Simulation summary

Crystal	Symmetry	Method	Result	lab value
FeCoGe4	Cmmm	r²SCAN	magnetic polarization J 0.12 T; electron spin polarisation at ε_F 98 %	-
CoNi4Cu	P4/mmm	r²SCAN	magnetic polarization J 0.80 T; electron spin polarisation at ε_F -74 %	-
Nb2V4Mo3	C2/m	r²SCAN	magnetic polarization J 0.14 T; electron spin polarisation at ε_F -31 %	-
Ni2MnGa	Fm-3m	r²SCAN	magnetic polarization J 1.15 T; electron spin polarisation at ε_F -57 %	saturation magnetisation = 0.603 T (Heusler, 290 K)
Mg3Zr3N	Fd-3m	r²SCAN	magnetic polarization J 0.090 T; electron spin polarisation at ε_F -17 %	-
Ni3Pt4Zn2	C2/m	r²SCAN	magnetic polarization J 0.26 T; electron spin polarisation at ε_F -41 %	-
Y5AuSn3	P6_3/mcm	r²SCAN	magnetic polarization J 0.059 T; electron spin polarisation at ε_F 14 %	-
ZrMnNi4	F-43m	r²SCAN	magnetic polarization J 0.78 T; electron spin polarisation at ε_F -44 %	-
MnCo4Zn	C2/m	r²SCAN	magnetic polarization J 1.76 T; electron spin polarisation at ε_F -49 %	-
Fe6Ga2B	P-62m	r²SCAN	magnetic polarization J 1.68 T; electron spin polarisation at ε_F -71 %	-
Cr4GeSiC2	P-6m2	r²SCAN	magnetic polarization J 0.20 T; electron spin polarisation at ε_F 28 %	-
Tl2ReF7	C2/c	r²SCAN	magnetic polarization J 0.14 T	-
Ca2FeN2	C2/m	r²SCAN	magnetic polarization J 0.00 T; magnetic energy difference ΔE = E_other − E_FM (lowest-energy other order) -343.9 meV per magnetic atom	-
ScHf2Co9	R-3m	r²SCAN	magnetic polarization J 0.86 T; electron spin polarisation at ε_F -53 %	-
Fe11Si5	Pm-3m	r²SCAN	magnetic polarization J 1.09 T; electron spin polarisation at ε_F -39 %	-
Mn2CoB2	Cmmm	r²SCAN	magnetic polarization J 1.76 T; electron spin polarisation at ε_F 53 %	-